Calculated properties

We ran DFT (r2SCAN) on CuAu-I GaAlAs2 and found that its specific heat c at room temperature is 0.368 kJ/(kg K).

When a Hg2TeI2(211) slab (I-42d) is calculated with r²SCAN+rVV10, the γ_surf is 0.10 J/m2.

We ran DFT-PBEsol on Ca2RhNi2 (Immm) and found that its B_0 is 86 GPa.

We ran DFT (r2SCAN) on MgPd7Pt4 (P-1) and found that its ΔE_f is -0.21 eV per atom.

We ran PET-OMat-S (machine-learned potential) on Sr2FeIr4Ge3 (P-4m2) (ε_[110] = -0.75%, uniaxial) and found that its strain-induced change in total energy is 0.446 meV per atom and its uniaxial stress (tension positive) is -1.016 GPa.

We ran DFT (r2SCAN) on Sc8Ru2Ga (Imm2) and found that its average QTAIM charge of Sc is 1.27 e, its average QTAIM charge of Ru is -3.74 e and its average QTAIM charge of Ga is -2.65 e.

When Re6AlGe (Pm-3) is calculated with DFT (r2SCAN), the minimum optical phonon frequency ω_min at the Γ point (imaginary modes negative) is 41.44 1/cm.

When Na2ScGaBr6 (R3) is calculated with r²SCAN+rVV10, the energy above hull (E_hull) is 64 meV per atom, the cohesive energy of the solid is 3.41 eV per atom and the ρ is 3.60 g cm⁻³.

We ran DFT (r2SCAN) on MoAg (Pmma) and found that its ΔE_f is 0.54 eV per atom.

When half-Heusler TiIrSb is calculated with DFT (r2SCAN), the low-frequency dielectric constant is 24.3.

We ran DFT (r2SCAN) on a neutral vacancy on the P sublattice (site 2 of 4) in Al6P4AsSb (Pm) (48 atoms per supercell) and found that its M_tot per cell is 1 μB and its maximum atom-resolved spin moment is 0.107 μB.

When free carriers (electrons) in Sr6Si2NF (Fm-3m) is calculated with r²SCAN with spin–orbit coupling (remark: The undoped crystal's own electrons and holes change the coefficient by 10 μV/K or more up to 10¹⁹ per cm³ at 600 K and up to 10¹⁹ at 900 K, and the second set's often at heavier doping and lower temperature too. Those values, of which some even have their sign reversed, hang on the gap, and on giving electrons and holes the same relaxation time. r2SCAN usually makes a gap too narrow. HSE06 gives these bands a gap of 0.38 eV), the absolute Seebeck coefficient S(T = 900 K) at doping level N = 1e+18 cm⁻³ is 45 μV K⁻¹, the absolute Seebeck coefficient S(T = 900 K) at doping level N = 1e+19 cm⁻³ is -62 μV K⁻¹ and the absolute Seebeck coefficient S(T = 900 K) at doping level N = 1e+20 cm⁻³ is -144 μV K⁻¹.